DFT results

AgPd₅La₆ [Immm] | r2SCAN | electrons per atom (filled shells, Ag 4d) 9.7 | band centre from the Fermi level (filled shells, Ag 4d) -5.27 eV